First-principles data

Calculations on Ge1 In1 O6 Sb1 (P4_2nm, tetragonal) with r2SCAN yield an elastic stiffness constant C11 of 271 GPa, an elastic stiffness constant C12 of 176 GPa, an elastic stiffness constant C13 of 148 GPa, an elastic stiffness constant C33 of 463 GPa, an elastic stiffness constant C44 of 96.8 GPa and an elastic stiffness constant C66 of 208 GPa.